crystal  symmetry  case  theory  remark  result
TiMoSe4  Cm  neutral Mo-on-Ti antisite (MoTi), 36-atom cell  r²SCAN+D3(BJ)  -  N(E) within ~0.4 eV of EF 0.494 states/eV per atom
Ag4BiSb  F-43m  -  optB88-vdW  -  N(E) within ~0.4 eV of EF 0.371 states/eV per atom
MgHfNbC  P2/c  2 + 2 superlattice  r²SCAN+SOC  -  N(E) within ~0.4 eV of EF 0.546 states/eV per atom
Ti3Cu4Al  Pmm2  -  GGA-PBEsol  -  N(E) within ~0.4 eV of EF 0.677 states/eV per atom
LaYGaGe  C2  -  SCAN+rVV10  -  N(E) within ~0.4 eV of EF 0.673 states/eV per atom
Ta15Ru  Pm-3m  -  r²SCAN  -  N(E) within ~0.4 eV of EF 1.128 states/eV per atom
Mn2FeAl  P4mm  Cr substituting for Mn (next to 4 Al and 8 Mn), 1 in 16  r²SCAN+rVV10  doubtful  N(E) within ~0.4 eV of EF 0.679 states/eV per atom; spin polarization around the Fermi energy -33.59 %; net spin magnetization integrated over the cell 66.72 Bohr magnetons; largest on-site spin moment 3.575 Bohr magnetons
TiNbSi4  C2/m  neutral vacant Ti site (VTi), 36-atom cell  GGA-PBEsol  -  N(E) within ~0.4 eV of EF 0.333 states/eV per atom